First-principles data

With r2SCAN, we obtain for Ca3Pd2Ga9 (Immm) a density of states at the Fermi energy of 0.27 per eV per atom.

Calculations on Mg9InSn2 (P4/mmm) with r2SCAN yield a bulk modulus of 47 GPa.

With r2SCAN, we obtain for Pd14InTe (P4/mmm) a calculated band gap Eg of 0.0 eV.

Calculations on p-type carriers in Be5Te3Se2 (I-4m2) with r2SCAN + spin-orbit coupling yield a highest power factor normalised by the relaxation time at 300 K with a Seebeck coefficient of magnitude no less than 100 microvolts per K of 3.0 ×10¹⁰ W/(m K² s) and a highest power factor normalised by the relaxation time at 600 K with a Seebeck coefficient of magnitude no less than 100 microvolts per K of 15 ×10¹⁰ W/(m K² s).

With PET-OMat-S (machine-learned potential), we obtain for the Co4ZnGa3(110) surface (P4/mmm) (8.0 Å slab) a surface energy σ of 1.5 J/m².

With r2SCAN, we obtain for Mg7In4Sn (P-3m1) an interband ε2 at 0.5 eV of 124, an interband ε2 at 0.75 eV of 35, an interband ε2 at 1 eV of 33, an interband ε2 at 1.25 eV of 50, an interband ε2 at 1.5 eV of 39 and an interband ε2 at 2 eV of 17.

With r2SCAN, we obtain for Ca3Au8Sb3 (C2/m) a plasma frequency of 3.44 eV, a root-mean-square Fermi velocity of 5.97 ×10⁵ m/s, a ρ·λ of 26.0 ×10⁻¹⁶ Ω m², a lowest plasma frequency ωp of 2.59 eV, a highest plasma frequency ωp in any direction of 4.07 eV and a resistivity scaling figure of merit ρλ for the best axis of 18.1 ×10⁻¹⁶ Ω m².

With r2SCAN+rVV10, we obtain for HgGe2S2 (R-3m) an effective mass of holes in the a–b plane of 0.54 m_e and a c-axis hole effective mass of 0.43 m_e.

With LDA, we obtain for Pb3HgTe4 (R3m) a harmonic mean of the directional hole effective masses of 0.436 m_e.

With r2SCAN+rVV10, we obtain for Cs5LiAs2 (P6_3/mmc) a main component Vzz of the EFG tensor at Li of -0.44 ×10²¹ V/m², an EFG asymmetry parameter η at the Li site of 0.00, a magnitude of e²qQ/h at the Li site of 0.426 MHz, a maximum lithium nuclear quadrupole resonance (NQR) frequency of 0.213 MHz, a main component Vzz of the EFG tensor at As of -0.78 ×10²¹ V/m² and an EFG asymmetry parameter η at the As site of 0.00.

With r2SCAN, we obtain for Y2ScIr2 (P4/mbm) a minimum Ir–Ir interatomic distance of 2.71 Å, a Sc–Ir nearest-neighbor distance of 2.81 Å and an Y–Ir nearest-neighbor distance of 2.88 Å.

Calculations on LiAlCl4 (P2_1/c) with r2SCAN yield an Al–Cl nearest-neighbor distance of 2.13 Å and a Li–Cl nearest-neighbor distance of 2.47 Å.

With r2SCAN+rVV10, we obtain for Sc2Te3 (P-31c) a r.m.s. amplitude of thermal vibration of Sc along the c-axis at T = 298 K of 0.098 Å, an rms vibrational amplitude of scandium in a direction perpendicular to c at 298 K of 0.101 Å, a r.m.s. amplitude of thermal vibration of Te along the c-axis at T = 298 K of 0.099 Å and an rms vibrational amplitude of tellurium in a direction perpendicular to c at 298 K of 0.097 Å.

Calculations on K2P3 (Fmmm) with r2SCAN+rVV10 yield an elastic constant C44 of 10.5 GPa, an elastic constant C55 of 8.5 GPa and an elastic constant C66 of 14.9 GPa.

Calculations on trigonal Mg4Nb2O9(0001)/hexagonal AlN(10-10) with r2SCAN+rVV10 with HSE06 band edges yield a VBM of Mg4Nb2O9 relative to AlN of -1.97 eV and a CBM of Mg4Nb2O9 relative to AlN of -2.37 eV.

Calculations on YNiRu2Ga4 (R-3m) with r2SCAN yield a main component Vzz of the EFG tensor at Ru of 0.37 ×10²¹ V/m², an EFG asymmetry parameter η at the Ru site of 0.00, a magnitude of e²qQ/h at the Ru site of 4.10 MHz and a maximum ruthenium nuclear quadrupole resonance (NQR) frequency of 1.23 MHz.

With r2SCAN+rVV10, we obtain for KNaVSe3 (C2/c) an electron m* at 16° relative to [10−1] of 1.4 m_e, an electron effective mass along [010] of 6.6 m_e and an electron m* at 13° relative to [101] of 7.3 m_e.

Calculations on a Mo0.5W0.5Te2/PtSTe heterobilayer with HSE06 with r2SCAN's spin-orbit shift yield a calculated band gap Eg of PtSTe of 1.230 eV and a calculated band gap Eg of Mo0.5W0.5Te2 of 1.286 eV.

With r2SCAN+SOC, we obtain for the Pt2Au2Cu3(100) surface (P-1) (8.1 Å slab) a WF of 5.0 eV.

Calculations on Na2CuF4 (P21/c) with r2SCAN (remark: without LO-TO splitting) yield a highest optical phonon frequency at Γ of 515 1/cm.

Calculations on Bi3CoO7 (Ama2) (at a temperature of 600 K) with r2SCAN+U yield a phonon frequency at which cumulative κ_lat reaches 50% of the total of 43 1/cm and a phonon frequency at which cumulative κ_lat reaches 90% of the total of 209 1/cm.

Calculations on NdRuAsO (P4/nmm) with HSE06 yield a Seebeck coefficient α at 300 K without doping of 1 μV K⁻¹, a Seebeck coefficient α at 600 K without doping of 2 μV K⁻¹ and a Seebeck coefficient α at 900 K without doping of 5 μV K⁻¹.

Calculations on LaPtP (P6_3/mmc) with r2SCAN yield a lanthanum 5d occupation number per atom of 2.0, a centroid of the occupied La 5d PDOS (EF = 0) of -3.35 eV, a lanthanum 4f occupation number per atom of 0.2, a centroid of the occupied La 4f PDOS (EF = 0) of -2.36 eV, a platinum 5d occupation number per atom of 8.9 and a centroid of the occupied Pt 5d PDOS (EF = 0) of -3.87 eV.

Calculations on Cm6IrCl11 (C2/m) with r2SCAN+rVV10 yield a ΔHf of -2.2 eV/atom.

With r2SCAN+U, we obtain for BaCa2VF8 (P2/m) a ⟨μ_spin(V)⟩ including induced moments of 3 μB.

With HSE06 + spin-orbit coupling, we obtain for electrons in Zn3GeF8 (Cm) a maximum PF/τ at 300 K of 12 ×10¹⁰ W/(m K² s), a maximum PF/τ at 600 K of 24 ×10¹⁰ W/(m K² s) and a maximum PF/τ at 900 K of 31 ×10¹⁰ W/(m K² s).

Calculations on SrMgCuSi2 (I-4m2) with r2SCAN yield a real part of the dielectric function at 633 nm of 4.5 and an imaginary relative permittivity (2nk) at 633 nm of 15.

Calculations on Cs2NpPuSe4 (P2/m) with r2SCAN+rVV10 yield an electron effective mass m* of 9.10 m_e.

With PBEsol+U, we obtain for KAgF3 (Pnma) a maximum polar-mode LO frequency ωLO of 473 1/cm.

With r2SCAN, we obtain for MgYInCu (F-43m) (at the lattice parameters of MgYAgCu) a nearest-neighbor distance averaged over all atoms of 2.947 Å and a mean bond length between the In site and its 8 nearest neighbours of 2.947 Å.

Calculations on amorphous La0.5Si0.5O1.5N0.17 on Si with r2SCAN with hybrid band edges (remark: a learned potential made the glass; this method failed its lab check) yield a CBM of La0.5Si0.5O1.5N0.17 relative to Si of 2.485 eV and a VBM of Si relative to La0.5Si0.5O1.5N0.17 of 2.115 eV.

With r2SCAN, we obtain for Sc5As4Te (Immm) a ρ of 5.04 g cm⁻³, a formation energy ΔEcp relative to the most competing phases of 31 meV/atom, an E_coh per atom of 4.94 eV/atom and a DOS(EF) of 0.21 per eV per atom.